Task: estimate the SCAN result for orthorhombic silicon triboride [Imma, No. 74].
Answer: total magnetic moment per formula unit 0.00 μB

Q: What does r2SCAN give for KLaSiO4 [Pnma]?
A: The total magnetic moment per formula unit is 0.00 μB.

Q: What does r2SCAN+U give for orthorhombic Ni5PtO8 [Immm, No. 71]?
A: The total magnetic moment per formula unit is 0.00 μB.

Q: What does r2SCAN give for Sr8Sn2Ge [C2/m]?
A: The total magnetic moment per formula unit is 3.84 μB.

Task: estimate the r2SCAN result for tetragonal Eu2ZnGe2OS6 [P-421m, No. 113].
Answer: total magnetic moment per formula unit 13.99 μB

Task: estimate the PBEsol result for hexagonal PtNi15 [P-6m2, No. 187] (remark: another spin order may be lower).
Answer: total magnetic moment per formula unit 9.60 μB

Q: What does r2SCAN give for orthorhombic GeRu2O5 [Cmc21, No. 36]?
A: The total magnetic moment per formula unit is 0.27 μB.

Q: What does r2SCAN give for hexagonal Ce2U4Co9B4 [P6/mmm, No. 191]?
A: The total magnetic moment per formula unit is 4.63 μB.